compound & space group & functional & result \\
\hline
Sc4HfN4 & R-3m & PBEsol+SOC & superconducting energy gap 0.024 meV; London penetration length 61 nm; coherence length ξ 2900 nm; γ (with electron-phonon mass enhancement) 9.9 mJ/(K² mol of formula units); DOS at E$_{F}$ summed over both spin channels 0.35 per eV per atom; Drude plasma energy 3.8 eV \\
La$_{3}$SnO (lanthanum tin oxide) & Pm-3m & r2SCAN & superconducting energy gap 0.66 meV; relative variation of the superconducting energy gap Δ 28 %; London penetration length 56 nm; coherence length ξ 89 nm; γ (with electron-phonon mass enhancement) 19 mJ/(K² mol of formula units); DOS at E$_{F}$ summed over both spin channels 0.89 per eV per atom \\
IrSn$_{2}$ intermetallic & Fm-3m & PBEsol+SOC & superconducting energy gap 0.089 meV; London penetration length 45 nm; coherence length ξ 1100 nm; γ (with electron-phonon mass enhancement) 4.8 mJ/(K² mol of formula units); DOS at E$_{F}$ summed over both spin channels 0.47 per eV per atom; Drude plasma energy 5.4 eV \\
Ti$_{2}$MnPt intermetallic & P4/mmm & r2SCAN & superconducting energy gap 0.17 meV; relative variation of the superconducting energy gap Δ 66 %; London penetration length 51 nm; coherence length ξ 370 nm; γ (with electron-phonon mass enhancement) 9.1 mJ/(K² mol of formula units); DOS at E$_{F}$ summed over both spin channels 0.64 per eV per atom \\
YPt2B2C & I4/mmm & PBEsol+SOC & superconducting energy gap 3.2 meV; relative variation of the superconducting energy gap Δ 42 %; London penetration length 63 nm; coherence length ξ 14 nm; γ (with electron-phonon mass enhancement) 15 mJ/(K² mol of formula units); DOS at E$_{F}$ summed over both spin channels 0.46 per eV per atom \\
CuSe$_{2}$ (copper selenide) & Pa-3 & r2SCAN & superconducting energy gap 0.31 meV; relative variation of the superconducting energy gap Δ 28 %; London penetration length 66 nm; coherence length ξ 180 nm; γ (with electron-phonon mass enhancement) 6.6 mJ/(K² mol of formula units); DOS at E$_{F}$ summed over both spin channels 0.58 per eV per atom \\
PdPt$_{2}$Sn$_{4}$ intermetallic & R-3m & r2SCAN & superconducting energy gap 0.028 meV; London penetration length 38 nm; coherence length ξ 5500 nm; γ (with electron-phonon mass enhancement) 7.1 mJ/(K² mol of formula units); DOS at E$_{F}$ summed over both spin channels 0.31 per eV per atom; Drude plasma energy 6.2 eV \\
Mg$_{2}$Tl intermetallic & P-62m & r2SCAN & superconducting energy gap 0.12 meV; London penetration length 47 nm; coherence length ξ 980 nm; γ (with electron-phonon mass enhancement) 3.7 mJ/(K² mol of formula units); DOS at E$_{F}$ summed over both spin channels 0.34 per eV per atom; Drude plasma energy 5.2 eV \\
Nb2CS MAX phase & P63/mmc & r2SCAN & superconducting energy gap 1.9 meV; relative variation of the superconducting energy gap Δ 25 %; London penetration length 55 nm; coherence length ξ 31 nm; γ (with electron-phonon mass enhancement) 8.3 mJ/(K² mol of formula units); DOS at E$_{F}$ summed over both spin channels 0.46 per eV per atom \\
ZrI$_{3}$ (zirconium iodide) & P6$_{3}$/mcm & PBEsol+SOC & superconducting energy gap 0.039 meV; relative variation of the superconducting energy gap Δ 200 %; London penetration length 110 nm; coherence length ξ 1400 nm; γ (with electron-phonon mass enhancement) 7.0 mJ/(K² mol of formula units); DOS at E$_{F}$ summed over both spin channels 0.51 per eV per atom \\
Hf$_{2}$Zn intermetallic & I4/mmm & r2SCAN & superconducting energy gap 0.093 meV; London penetration length 55 nm; coherence length ξ 710 nm; γ (with electron-phonon mass enhancement) 6.9 mJ/(K² mol of formula units); DOS at E$_{F}$ summed over both spin channels 0.66 per eV per atom; Drude plasma energy 4.3 eV \\
YSc$_{4}$O (yttrium scandium oxide) & Cmcm & r2SCAN & superconducting energy gap 0.096 meV; London penetration length 110 nm; coherence length ξ 330 nm; γ (with electron-phonon mass enhancement) 17 mJ/(K² mol of formula units); DOS at E$_{F}$ summed over both spin channels 0.84 per eV per atom; Drude plasma energy 2.3 eV \\
Pt$_{5}$AgP (platinum silver phosphide) & P4/mmm & PBEsol+SOC & superconducting energy gap 0.10 meV; London penetration length 54 nm; coherence length ξ 500 nm; γ (with electron-phonon mass enhancement) 20 mJ/(K² mol of formula units); DOS at E$_{F}$ summed over both spin channels 0.83 per eV per atom; Drude plasma energy 4.4 eV \\
Ta4Nb4Ru & I4/mmm & r2SCAN & superconducting energy gap 0.87 meV; relative variation of the superconducting energy gap Δ 40 %; London penetration length 47 nm; coherence length ξ 62 nm; γ (with electron-phonon mass enhancement) 38 mJ/(K² mol of formula units); DOS at E$_{F}$ summed over both spin channels 1.00 per eV per atom \\
Sc$_{3}$NiPt$_{2}$In$_{3}$ intermetallic & P-62m & PBEsol+SOC & superconducting energy gap 0.11 meV; London penetration length 68 nm; coherence length ξ 450 nm; γ (with electron-phonon mass enhancement) 23 mJ/(K² mol of formula units); DOS at E$_{F}$ summed over both spin channels 0.73 per eV per atom; Drude plasma energy 3.5 eV \\
NiAs-type BiPt & - & r2SCAN & superconducting energy gap 0.11 meV; London penetration length 34 nm; coherence length ξ 1200 nm; γ (with electron-phonon mass enhancement) 3.1 mJ/(K² mol of formula units); DOS at E$_{F}$ summed over both spin channels 0.44 per eV per atom; Drude plasma energy 7.2 eV \\